DFT results

## hexagonal InTbO₃ in P6₃cm, No. 185
DFT (r2SCAN) results
remark: 4f levels left out
distance to the convex hull: 0.0 meV per atom
mass density: 7.57 g/cc